strontium ruthenium oxide Sr₂Ru₇O₁₈ in #2 | DFT-r2SCAN | unit cell volume (Z = 1) 315.6 Å³ | volume per atom 11.69 Å³
silver antimonide AgSb in #225 | PET-OMAD-S (machine-learned potential) | unit cell volume (Z = 4) 181.0 Å³ | volume per atom 22.63 Å³
titanium gold indium carbide Ti₄AuInC₂ in #187 | DFT-r2SCAN | unit cell volume (Z = 1) 115.4 Å³
trigonal Te | DFT-PBEsol | unit cell volume (3 atoms) 95.24 Å³ | volume per atom 31.75 Å³
calcium cerium copper oxide CaCeCu₂O₄ in #12 | r2SCAN+U | unit cell volume (Z = 2) 255.2 Å³
copper germanide Cu₁₃Ge₂ in #2 | DFT-r2SCAN | unit cell volume (Z = 1) 179.4 Å³
BaZn2P2 in Pnma | DFT-PBE | unit cell volume (20 atoms) 430.4 Å³ | volume per atom 21.52 Å³
PtNi in R-3m | SevenNet-0 (machine-learned potential) | unit cell volume (hexagonal axes, 6 atoms) 81.01 Å³ | volume per atom 13.50 Å³
Li4Mg3Hg2 in C2/m | DFT-r2SCAN | unit cell volume (Z = 2) 350.5 Å³
MgZnNF in #74 | DFT-HSE06 | unit cell volume 175.7 Å³ | number of atoms in the cell 16 | volume per atom 10.98 Å³
Ti2PtCu in I4/mmm | DFT-r2SCAN | unit cell volume (Z = 2) 118.2 Å³ | volume per atom 14.78 Å³
Ge₂Cd₂SeTe₃ in #47 | DFT (LDA) | unit cell volume (8 atoms) 199.7 Å³
Ba2Ir2SO3 in Pm | MACE-MPA-0 (machine-learned potential) | unit cell volume (8 atoms) 155.1 Å³ | volume per atom 19.38 Å³
magnesium zinc cadmium oxide Mg₄ZnCdO₆ in #12 | OFR2 | unit cell volume (24 atoms) 240.7 Å³
cadmium zinc telluride CdZnTe₂ in #26 | DFT-PBE | unit cell volume 262.1 Å³ | number of formula units Z 2 | volume per atom 32.76 Å³
Pt7Cu4 in P-1 | DFT-PBEsol | unit cell volume (Z = 1) 152.3 Å³